Simulation summary

[PBEsol, with HSE06's band energies] Ba2SnSe2S2 (Ama2): acoustic-mode share of the resistance to electron transport, to the nearest 5 percent = 5 %, electron transport relaxation time τe = 11 fs, μn from full matrix elements, maximum over axes = 45 cm²/(V s), magnitude of the Seebeck coefficient at an electron concentration of 10¹⁸ cm⁻³ in that model = 370 uV/K, electron density-of-states effective mass (HSE06) = 0.50 m0, acoustic scattering fraction of the p-type resistivity ρac/ρ (nearest 5%) = 5 %
[r2SCAN with spin–orbit coupling] Sr-åkermanite (Sr2MgSi2O7) (P-421m), holes: peak τ-scaled power factor σS²/τ at room temperature = 18 ×10¹⁰ W/(m K² s), peak τ-scaled power factor σS²/τ at 600 K = 25 ×10¹⁰ W/(m K² s), peak τ-scaled power factor σS²/τ at 900 K = 25 ×10¹⁰ W/(m K² s)
[r2SCAN+rVV10] Mg₃K₂Cl₈ (No. 12): average self-force constant of K = 37 N/m, average self-force constant of Mg = 92 N/m, average self-force constant of Cl = 66 N/m
[r2SCAN] Ca₁₀As₆O₂₄Se (No. 147): average self-force constant of Ca = 113 N/m, average self-force constant of As = 815 N/m, average self-force constant of O = 255 N/m, average self-force constant of Se = 73 N/m
[HSE06] Li₂BrCl (No. 115): computed band-gap energy = 6.44 eV
[r2SCAN+U+rVV10] Hg2MnF6 (Pca21): enthalpy of formation = -2.07 eV/atom
[r2SCAN and HSE06] Cr₄AlAgSe₈ (No. 216): longitudinal e_max = 0.13 C/m2, effective d33 along the optimum direction = 1.7 pC/N, max. piezo charge constant d (shear mode) = 3.0 pC/N, hydrostatic charge coefficient dh (absolute value) = 0.0 pC/N, piezoelectric voltage constant g33 maximized over crystal orientation = 17.4 mV m/N, maximum thickness-mode electromechanical coupling coefficient k_t² = 0.1 %
[rVV10] AsOF (No. 9): average volume per atom = 16.3 Å³ per atom
[r2SCAN] LaPt3In3 (P63/m): ρλ product along the least favorable axis = 29.3 ×10⁻¹⁶ Ω m²
[BEEF-vdW] TiPtNiHg (I-4m2): average volume per atom = 15.9 Å³ per atom
[PET-OMat-S (machine-learned potential)] Zn₃SSeTe (No. 44): B0 = 54 GPa
[r2SCAN] CoSn3 (I41/acd): total magnetic moment per atom = 0.00 μ_B/atom